DFT results

magnesium nickel indium selenide (MgNi3InSe2) (No. 166)
functional: r²SCAN
unit-cell volume (hexagonal axes, 21 atoms): 356.6 Å³

Nb-Cu-Al compound NbCuAl (No. 129)
functional: PBEsol
unit-cell volume (6 atoms): 90.51 Å³

Sn-Sc-In compound Sn2ScIn (No. 225)
functional: PBE
unit-cell volume: 413.9 Å³
number of formula units Z: 4

rubidium cadmium scandium telluride (RbCdScTe3) (No. 160)
functional: r²SCAN
unit-cell volume (hexagonal axes, 18 atoms): 627.1 Å³
volume per atom: 34.84 Å³

B7As3Bi4 (R3m)
functional: PBEsol
unit-cell volume (hexagonal axes): 728.5 Å³
number of formula units Z: 3

cubic PdSe2
functional: PET-OMat-S (machine-learned potential)
unit-cell volume (Z = 4): 247.8 Å³

Nb4VCN4 (P-6m2)
functional: HSE12s+SOC
unit-cell volume: 102.7 Å³
number of atoms in the cell: 10

LaGeS3 (No. 14)
functional: r2SCAN+rVV10
unit-cell volume (20 atoms): 471.4 Å³
volume per atom: 23.57 Å³

HfSiSn2O8 (No. 71)
functional: PBE
unit-cell volume (Z = 2): 276.1 Å³

Ag-Sc-Sn compound Ag2ScSn (No. 123)
functional: SOGGA
unit-cell volume (4 atoms): 76.03 Å³
volume per atom: 19.01 Å³

Ba-Zn-Al compound Ba3Zn4Al2 (No. 12)
functional: r²SCAN
unit-cell volume: 504.9 Å³
number of atoms in the cell: 18
volume per atom: 28.05 Å³

BeCN2 (No. 122)
functional: LAK
unit-cell volume (Z = 8): 305.0 Å³

Te-I
functional: PBE+D3
unit-cell volume: 100.3 Å³
number of atoms in the cell: 3
volume per atom: 33.43 Å³

ZrMnFe4 (F-43m)
functional: r²SCAN
unit-cell volume: 331.0 Å³
number of atoms in the cell: 24

elpasolite Rb2NaYF6 (No. 225)
functional: r²SCAN
unit-cell volume: 688.8 Å³
number of atoms in the cell: 40

sodium zirconium chloride (Na2ZrCl6) (No. 148)
functional: r2SCAN+D3(BJ)-ATM
unit-cell volume (hexagonal axes): 697.8 Å³
number of atoms in the cell: 27

vanadium tungsten tantalum carbide (V2WTa3C6) (No. 174)
functional: PBEsol
unit-cell volume: 130.1 Å³
number of formula units Z: 1

nickel beryllium germanide (Ni4Be8Ge) (No. 87)
functional: r²SCAN
unit-cell volume (26 atoms): 234.0 Å³

zinc scandium aluminum oxide (Zn2ScAl3O8) (No. 166)
functional: PBEsol
unit-cell volume (hexagonal axes): 423.1 Å³
number of formula units Z: 3

Cd8SeTe7 (No. 115)
functional: Stillinger-Weber (force field)
unit-cell volume: 530.2 Å³
number of formula units Z: 1

ordered Sr0.75Ca0.25O2 (No. 3)
functional: r²SCAN
unit-cell volume: 172.0 Å³
number of atoms in the cell: 12

silver indium telluride (AgInTe2) (No. 115)
functional: PBEsol
unit-cell volume (Z = 1): 132.0 Å³

cerium rhodium germanide (CeRhGe) (No. 62)
functional: r²SCAN
unit-cell volume: 233.9 Å³
number of atoms in the cell: 12

HfZrNi4 (F-43m)
functional: r²SCAN
unit-cell volume: 327.0 Å³
number of formula units Z: 4
volume per atom: 13.63 Å³

Li6Mg6GaAlP8 (P-42m)
functional: r2SCANh
unit-cell volume: 408.5 Å³
number of atoms in the cell: 22

cobalt nickel silicide (Co3Ni3Si2) (No. 160)
functional: r²SCAN
unit-cell volume (hexagonal axes, Z = 3): 255.4 Å³

Ag-Cu-Sn compound Ag5CuSn2 (No. 25)
functional: PW91
unit-cell volume (Z = 1): 150.5 Å³

Cu2GeSTe2 (No. 44)
functional: PET-OMat-S (machine-learned potential)
unit-cell volume: 292.4 Å³
number of formula units Z: 2

Ni-Cu-In compound NiCu2In (No. 216)
functional: MACE-MPA-0 (machine-learned potential)
unit-cell volume: 222.1 Å³
number of formula units Z: 4

iron cobalt palladium nitride (FeCo2PdN) (No. 123)
functional: r2SCAN+rVV10
unit-cell volume: 54.62 Å³
number of atoms in the cell: 5

Ruddlesden-Popper Sr2ZrO4 (No. 139)
functional: PBEsol
unit-cell volume: 214.0 Å³
number of atoms in the cell: 14
volume per atom: 15.28 Å³

gadolinium iron phosphide (Gd2Fe12P7) (No. 6)
functional: r²SCAN
unit-cell volume: 272.6 Å³
number of atoms in the cell: 21
volume per atom: 12.98 Å³